Calculated properties

r²SCAN run on AgSb2As in P4mm, 121Sb Mössbauer spectrum finished: mean isomer shift against InSb = -2.78 mm/s